Computed values

monoclinic La2PN (P2/c)
functional: r2SCAN
maximum phonon wavenumber: 451 cm-1
maximum longitudinal phonon frequency at the Gamma point: 438 cm-1
first moment of the normalized phonon density of states: 197 cm-1
Debye temperature Θ_D based on the mean phonon frequency ⟨ω⟩: 378 K
width of the largest phonon bandgap: 0 cm-1
zero-point energy: 36.6 meV per atom

monoclinic Cu2HfTe2S (C2/m), Mg_Cu center, Wyck. 4i, x/a = 0.05, y/b = 0, z/c = 0.14
functional: r2SCAN with HSE06 band edges
E(1+/0) - E_VBM: 0.38 eV
E_CBM - E(1+/0): 0.03 eV

monoclinic FrCl4 (P21/c)
functional: r2SCAN+rVV10
⟨q_Bader⟩(Fr): 0.90 e
⟨q_Bader⟩(Cl): -0.22 e

BaMg26Se27 (Fm-3m)
functional: r2SCANh
computed band gap: 3.12 eV

tetragonal Ca4Bi2Te (I-42d), for T = 600 K
functional: r2SCAN+rVV10
lattice thermal conductivity along the a axis within a single 100 nm grain: 0.65 W/m·K
phonon thermal conductivity in the b direction inside one 100 nm grain: 0.65 W/m·K
lattice contribution to the thermal conductivity along c within one grain of size 100 nm: 0.68 W/m·K

rhombohedral Fe3GaC (R-3m)
functional: r2SCAN
EFG tensor eigenvalue V_zz for C: -0.05 ×10²¹ V/m²
electric field gradient asymmetry η at the carbon nucleus: 0.00

tetragonal Pt9Sn2Sb (P4/mmm)
functional: r2SCAN
real part of the relative permittivity at 633 nm: 26
imaginary part of the dielectric constant at a wavelength of 633 nm: 38

Sr2Dy2CuAuTe3Se3 (P21/m), temperature: 300
functional: Boltzmann equation in r2SCAN+rVV10
average lattice thermal conductivity at 300 K from the Boltzmann transport equation with r2SCAN: 0.59 W/m·K
lowest directional κ_L at 300 K (r2SCAN, phonon BTE): 0.39 W/m·K
highest-to-lowest directional ratio of lattice thermal conductivity κ_l at 300 K obtained by solving the BTE with r2SCAN force constants: 2.18
mode-averaged phonon linewidth normalized by frequency at 300 K in r2SCAN with van der Waals corrections: 6.3 %
wave-like tunneling fraction of the lattice thermal conductivity at 300 K from r2SCAN with van der Waals corrections: 34 %

cubic Hg3PbTe4 (P-43m)
functional: r2SCAN
average volume per atom: 38.7 A^3/atom

triclinic Na2CuCr2O8 (P-1)
functional: r2SCAN+U+rVV10
largest atom-resolved magnetic moment: 0.67 μB
J_s: 0.00 T
min(E_non-FM) − E_FM: -11 meV per magnetic atom

TaNi2Zn (Fm-3m)
functional: r2SCAN
ε_2 at 3 eV excluding the intraband (Drude) term: 17
ε_2 at 5 eV excluding the intraband (Drude) term: 11

LaZn(100)/CuGaO2(01-12) interface
functional: r2SCAN+rVV10
closest atomic contact across the interface: 2.12 Å
dipole-induced potential shift at the interface: -1.15 eV

orthorhombic NaPtPaS3 (Cmcm)
functional: r2SCAN
VB1–VB2 splitting: 0.01 eV

monoclinic La4RhInGe4 (C2/m)
functional: r2SCAN
11 component of the elastic stiffness tensor in Voigt notation: 88.8 GPa
12 component of the elastic stiffness tensor in Voigt notation: 67.4 GPa
13 component of the elastic stiffness tensor in Voigt notation: 37.9 GPa
22 component of the elastic stiffness tensor in Voigt notation: 129 GPa
23 component of the elastic stiffness tensor in Voigt notation: 52.8 GPa
33 component of the elastic stiffness tensor in Voigt notation: 118 GPa

orthorhombic Ba2AlBiSb (Pmmn)
functional: r2SCAN+rVV10
EFG tensor eigenvalue V_zz for Sb: 16.8 ×10²¹ V/m²
electric field gradient asymmetry η at the antimony nucleus: 0.63
magnitude of the Sb quadrupole coupling constant: 220 MHz
frequency of the uppermost Sb NQR line: 61.9 MHz

trigonal ordered In3P0.5Sb0.5Bi2 (P3m1)
functional: PET-MAD-S 1.6 (machine-learned potential)
bulk modulus B: 39 GPa